Simulation summary

Compound & Space group & Method & Result \\
\hline
monoclinic Ti2Cr2La2CaO12 & C2, monoclinic & r2SCAN+U & elastic stiffness constant C46 -5.0 GPa \\
hexagonal Al3PtNb2 & P63/mmc, hexagonal & r2SCAN & elastic stiffness constant C11 321 GPa; elastic stiffness constant C12 85.2 GPa; elastic stiffness constant C13 115 GPa; elastic stiffness constant C33 349 GPa; elastic stiffness constant C44 112 GPa \\
monoclinic RuSc3C4 & C2/m, monoclinic & r2SCAN & elastic stiffness constant C46 1.8 GPa \\
hexagonal V4HfS8 & P63/mmc, hexagonal & r2SCAN & elastic stiffness constant C11 146 GPa; elastic stiffness constant C12 15.7 GPa; elastic stiffness constant C13 36.0 GPa; elastic stiffness constant C33 148 GPa; elastic stiffness constant C44 50.8 GPa \\
tetragonal Ir3CoLa2As4 & P-4m2, tetragonal & r2SCAN & elastic stiffness constant C11 217 GPa; elastic stiffness constant C12 97.5 GPa; elastic stiffness constant C13 113 GPa; elastic stiffness constant C33 233 GPa; elastic stiffness constant C44 66.5 GPa; elastic stiffness constant C66 43.6 GPa \\
orthorhombic WTaO4 & Cmmm, orthorhombic & r2SCAN+U & elastic stiffness constant C11 509 GPa; elastic stiffness constant C12 24.0 GPa; elastic stiffness constant C13 235 GPa; elastic stiffness constant C22 437 GPa; elastic stiffness constant C23 129 GPa; elastic stiffness constant C33 428 GPa \\
tetragonal Mo2B & - & r2SCAN & elastic stiffness constant C11 505 GPa; elastic stiffness constant C12 193 GPa; elastic stiffness constant C13 216 GPa; elastic stiffness constant C33 488 GPa; elastic stiffness constant C44 162 GPa; elastic stiffness constant C66 174 GPa \\
tetragonal AgDySb2 & P4/nmm, tetragonal & r2SCAN & elastic stiffness constant C11 122 GPa; elastic stiffness constant C12 66.2 GPa; elastic stiffness constant C13 51.6 GPa; elastic stiffness constant C33 82.7 GPa; elastic stiffness constant C44 34.1 GPa; elastic stiffness constant C66 50.6 GPa \\